According to DFT-r2SCAN, Ba₃PbTa₂O₉ (barium lead tantalum oxide) [P3̄m1, No. 164] has a lead electric field gradient (V_zz) of -11.5 ×10²¹ V/m², a Pb-site field-gradient asymmetry parameter of 0.00, a tantalum electric field gradient (V_zz) of 9.02 ×10²¹ V/m², a Ta-site field-gradient asymmetry parameter of 0.00, an abs(C_Q) for Ta of 691 MHz and a highest pure quadrupole resonance frequency of tantalum of 148 MHz.
According to r2SCAN+U, La₂CoPtO₆ (lanthanum cobalt platinum oxide) [P2₁/c, No. 14] has a lanthanum electric field gradient (V_zz) of -11.4 ×10²¹ V/m², a La-site field-gradient asymmetry parameter of 0.39, an abs(C_Q) for La of 56.9 MHz, a highest pure quadrupole resonance frequency of lanthanum of 12.0 MHz, a cobalt electric field gradient (V_zz) of 8.91 ×10²¹ V/m² and a Co-site field-gradient asymmetry parameter of 0.34.
According to r2SCAN+U, Li₂Cr₃WO₈ (lithium chromium tungsten oxide) [Cc, No. 9] has a tungsten electric field gradient (V_zz) of 14.6 ×10²¹ V/m² and a W-site field-gradient asymmetry parameter of 0.86.
At the DFT-r2SCAN level, Ti2Ga3 [Fdd2] shows a titanium electric field gradient (V_zz) of -1.44 ×10²¹ V/m², a Ti-site field-gradient asymmetry parameter of 0.66, an abs(C_Q) for Ti of 8.63 MHz and a highest pure quadrupole resonance frequency of titanium of 1.76 MHz.
At the DFT-r2SCAN level, the Sc-Ir-Ga compound Sc₈IrGa₃ [P6₃mc, No. 186] shows a gallium electric field gradient (V_zz) of 4.06 ×10²¹ V/m², a Ga-site field-gradient asymmetry parameter of 0.30, an abs(C_Q) for Ga of 16.8 MHz and a highest pure quadrupole resonance frequency of gallium of 8.53 MHz.
At the DFT-r2SCAN level, La₂TiRh₄Sb₃ (lanthanum titanium rhodium antimonide) [P4̄m2, No. 115] shows a lanthanum electric field gradient (V_zz) of 3.90 ×10²¹ V/m², a La-site field-gradient asymmetry parameter of 0.66, an abs(C_Q) for La of 19.4 MHz, a highest pure quadrupole resonance frequency of lanthanum of 3.97 MHz, a titanium electric field gradient (V_zz) of 1.18 ×10²¹ V/m² and a Ti-site field-gradient asymmetry parameter of 0.00.
According to r2SCAN+rVV10, La₄ScTe₇ (lanthanum scandium telluride) [Cm, No. 8] has a scandium electric field gradient (V_zz) of 0.17 ×10²¹ V/m², a Sc-site field-gradient asymmetry parameter of 0.57, an abs(C_Q) for Sc of 0.910 MHz and a highest pure quadrupole resonance frequency of scandium of 0.188 MHz.
At the DFT-r2SCAN level, Hf₄AlSi (hafnium aluminum silicide) [I422, No. 97] shows a hafnium electric field gradient (V_zz) of -11.4 ×10²¹ V/m², a Hf-site field-gradient asymmetry parameter of 0.54, an abs(C_Q) for Hf of 930 MHz, a highest pure quadrupole resonance frequency of hafnium of 193 MHz, an aluminum electric field gradient (V_zz) of 2.82 ×10²¹ V/m² and an Al-site field-gradient asymmetry parameter of 0.00.
According to DFT-r2SCAN, the Y-Mg-Zn compound Y₄MgZn₃ [Pmmm, No. 47] has a magnesium electric field gradient (V_zz) of -0.51 ×10²¹ V/m², a Mg-site field-gradient asymmetry parameter of 0.57, an abs(C_Q) for Mg of 2.48 MHz and a highest pure quadrupole resonance frequency of magnesium of 0.703 MHz.
At the DFT-r2SCAN level, the Y-Co-Zn compound YCoZn₄ [F4̄3m, No. 216] shows a zinc electric field gradient (V_zz) of -1.11 ×10²¹ V/m², a Zn-site field-gradient asymmetry parameter of 0.00, an abs(C_Q) for Zn of 3.27 MHz and a highest pure quadrupole resonance frequency of zinc of 0.982 MHz.
At the r2SCAN+rVV10 level, BaAu₂SiTe₄ [I222, No. 23] shows a tellurium electric field gradient (V_zz) of -41.2 ×10²¹ V/m² and a Te-site field-gradient asymmetry parameter of 0.90.
According to DFT-r2SCAN, Sc6Ni2N [P21/c] has a nickel electric field gradient (V_zz) of 4.00 ×10²¹ V/m², a Ni-site field-gradient asymmetry parameter of 0.57, an abs(C_Q) for Ni of 15.7 MHz, a highest pure quadrupole resonance frequency of nickel of 8.25 MHz, a nitrogen electric field gradient (V_zz) of -0.24 ×10²¹ V/m² and a N-site field-gradient asymmetry parameter of 0.54.
According to DFT-r2SCAN, Ni₃P₂ (nickel phosphide) [C2/m, No. 12] has a phosphorus electric field gradient (V_zz) of 6.32 ×10²¹ V/m² and a P-site field-gradient asymmetry parameter of 0.48.
At the r2SCAN+rVV10 level, La₄SnBi₂Te (lanthanum tin bismuth telluride) [I4̄m2, No. 119] shows a tin electric field gradient (V_zz) of -3.55 ×10²¹ V/m², a Sn-site field-gradient asymmetry parameter of 0.00, a tellurium electric field gradient (V_zz) of -1.28 ×10²¹ V/m² and a Te-site field-gradient asymmetry parameter of 0.00.
At the DFT-r2SCAN level, potassium tetrafluoropalladate(II) [C2/m, No. 12] shows a potassium electric field gradient (V_zz) of -0.63 ×10²¹ V/m², a K-site field-gradient asymmetry parameter of 0.87, an abs(C_Q) for K of 0.915 MHz, a highest pure quadrupole resonance frequency of potassium of 0.512 MHz, a fluorine electric field gradient (V_zz) of 14.5 ×10²¹ V/m² and a F-site field-gradient asymmetry parameter of 0.06.
According to r2SCAN+rVV10, CuAl5Te8 [C2] has a copper electric field gradient (V_zz) of 0.41 ×10²¹ V/m², a Cu-site field-gradient asymmetry parameter of 0.97, an abs(C_Q) for Cu of 2.21 MHz and a highest pure quadrupole resonance frequency of copper of 1.27 MHz.
At the DFT-r2SCAN level, AgSiBO₄ [I4̄, No. 82] shows a silver electric field gradient (V_zz) of 6.35 ×10²¹ V/m², an Ag-site field-gradient asymmetry parameter of 0.00, a silicon electric field gradient (V_zz) of 0.21 ×10²¹ V/m², a Si-site field-gradient asymmetry parameter of 0.00, a boron electric field gradient (V_zz) of -0.018 ×10²¹ V/m² and a B-site field-gradient asymmetry parameter of 0.00.
At the r2SCAN+rVV10 level, K4TlCe3Se8 [R-3m] shows a thallium electric field gradient (V_zz) of 1.74 ×10²¹ V/m² and a Tl-site field-gradient asymmetry parameter of 0.00.
According to DFT-r2SCAN, LaRu₂Ga₂C (lanthanum ruthenium gallium carbide) [P4/mmm, No. 123] has a lanthanum electric field gradient (V_zz) of -8.48 ×10²¹ V/m², a La-site field-gradient asymmetry parameter of 0.00, an abs(C_Q) for La of 42.3 MHz, a highest pure quadrupole resonance frequency of lanthanum of 9.05 MHz, a ruthenium electric field gradient (V_zz) of 4.16 ×10²¹ V/m² and a Ru-site field-gradient asymmetry parameter of 0.04.
At the DFT-r2SCAN level, SrRhAs₂ (strontium rhodium arsenide) [Cmcm, No. 63] shows a strontium electric field gradient (V_zz) of -0.83 ×10²¹ V/m², a Sr-site field-gradient asymmetry parameter of 0.31, an abs(C_Q) for Sr of 6.09 MHz, a highest pure quadrupole resonance frequency of strontium of 1.01 MHz, a rhodium electric field gradient (V_zz) of -4.59 ×10²¹ V/m² and a Rh-site field-gradient asymmetry parameter of 0.51.
At the DFT-r2SCAN level, RbNaSiF₆ [P312, No. 149] shows a rubidium electric field gradient (V_zz) of -3.67 ×10²¹ V/m², a Rb-site field-gradient asymmetry parameter of 0.00, an abs(C_Q) for Rb of 11.9 MHz, a highest pure quadrupole resonance frequency of rubidium of 5.93 MHz, a sodium electric field gradient (V_zz) of 1.16 ×10²¹ V/m² and a Na-site field-gradient asymmetry parameter of 0.00.
According to r2SCAN+rVV10, CaUAs₂ (calcium uranium arsenide) [R3̄m, No. 166] has a calcium electric field gradient (V_zz) of -0.56 ×10²¹ V/m², a Ca-site field-gradient asymmetry parameter of 0.12, an abs(C_Q) for Ca of 0.552 MHz, a highest pure quadrupole resonance frequency of calcium of 0.118 MHz, an arsenic electric field gradient (V_zz) of -1.08 ×10²¹ V/m² and an As-site field-gradient asymmetry parameter of 0.98.
According to r2SCAN+U, cubic strontium nickelate has a strontium electric field gradient (V_zz) of 0.01 ×10²¹ V/m², an oxygen electric field gradient (V_zz) of 14.7 ×10²¹ V/m², an O-site field-gradient asymmetry parameter of 0.00, an abs(C_Q) for O of 9.10 MHz and a highest pure quadrupole resonance frequency of oxygen of 2.73 MHz.
According to DFT-r2SCAN, the La-Sc-Ir compound LaSc₂Ir₉ [R3̄m, No. 166] has a lanthanum electric field gradient (V_zz) of 12.0 ×10²¹ V/m², a La-site field-gradient asymmetry parameter of 0.00, an abs(C_Q) for La of 60.0 MHz, a highest pure quadrupole resonance frequency of lanthanum of 12.9 MHz, a scandium electric field gradient (V_zz) of 1.18 ×10²¹ V/m² and a Sc-site field-gradient asymmetry parameter of 0.00.
According to DFT-r2SCAN, KLiTiS₃ (potassium lithium titanium sulfide) [C2/c, No. 15] has a potassium electric field gradient (V_zz) of 1.19 ×10²¹ V/m², a K-site field-gradient asymmetry parameter of 0.63, an abs(C_Q) for K of 1.73 MHz, a highest pure quadrupole resonance frequency of potassium of 0.919 MHz, a lithium electric field gradient (V_zz) of 0.037 ×10²¹ V/m² and a Li-site field-gradient asymmetry parameter of 0.80.
According to DFT-r2SCAN, the Y-Zn-Sn compound YZn₂Sn [P4/mmm, No. 123] has an yttrium electric field gradient (V_zz) of -1.09 ×10²¹ V/m², an Y-site field-gradient asymmetry parameter of 0.00, a zinc electric field gradient (V_zz) of 2.74 ×10²¹ V/m², a Zn-site field-gradient asymmetry parameter of 0.33, an abs(C_Q) for Zn of 8.07 MHz and a highest pure quadrupole resonance frequency of zinc of 2.37 MHz.
According to DFT-r2SCAN, Sc4ZnSnO [Cmcm] has a zinc electric field gradient (V_zz) of -0.25 ×10²¹ V/m², a Zn-site field-gradient asymmetry parameter of 0.08, an abs(C_Q) for Zn of 0.727 MHz, a highest pure quadrupole resonance frequency of zinc of 0.218 MHz, a tin electric field gradient (V_zz) of -4.25 ×10²¹ V/m² and a Sn-site field-gradient asymmetry parameter of 0.04.
According to DFT-r2SCAN, SrYCuS₃ (strontium yttrium copper sulfide) [Pnma, No. 62] has a copper electric field gradient (V_zz) of -1.14 ×10²¹ V/m², a Cu-site field-gradient asymmetry parameter of 0.66, an abs(C_Q) for Cu of 6.04 MHz and a highest pure quadrupole resonance frequency of copper of 3.23 MHz.
At the DFT-r2SCAN level, Rh3InSnS2 [R-3m] shows a tin electric field gradient (V_zz) of 35.0 ×10²¹ V/m², a Sn-site field-gradient asymmetry parameter of 0.00, a sulfur electric field gradient (V_zz) of -2.83 ×10²¹ V/m², a S-site field-gradient asymmetry parameter of 0.00, an abs(C_Q) for S of 4.75 MHz and a highest pure quadrupole resonance frequency of sulfur of 2.38 MHz.
At the r2SCAN+rVV10 level, lithium chlorite [P4₂/ncm, No. 138] shows a lithium electric field gradient (V_zz) of 0.08 ×10²¹ V/m², a Li-site field-gradient asymmetry parameter of 0.00, an abs(C_Q) for Li of 0.077 MHz, a highest pure quadrupole resonance frequency of lithium of 0.038 MHz, a chlorine electric field gradient (V_zz) of -53.5 ×10²¹ V/m² and a Cl-site field-gradient asymmetry parameter of 0.49.
According to r2SCAN+rVV10, Cs₂LiScSb₂ (cesium lithium scandium antimonide) [Ibam, No. 72] has an antimony electric field gradient (V_zz) of 9.67 ×10²¹ V/m², a Sb-site field-gradient asymmetry parameter of 0.25, an abs(C_Q) for Sb of 127 MHz and a highest pure quadrupole resonance frequency of antimony of 37.6 MHz.
According to r2SCAN+rVV10, protactinium tetrachloride [I4₁/amd, No. 141] has a chlorine electric field gradient (V_zz) of 5.59 ×10²¹ V/m², a Cl-site field-gradient asymmetry parameter of 0.40, an abs(C_Q) for Cl of 11.1 MHz and a highest pure quadrupole resonance frequency of chlorine of 5.67 MHz.